Simulation summary

rhombohedral TaLi6KO6 [R-3m], at T = 600 K | r2SCAN | cubic forces at classical thermal displacements percent of harmonic 29 | four phonon percent of heat carrying phonons scattering 17 | tunnelling percent of conductivity 21